When Bi₂WO₆ (Fmm2, #42) is calculated with r2SCAN+rVV10, the total magnetic moment per atom is 0.00 μB/atom.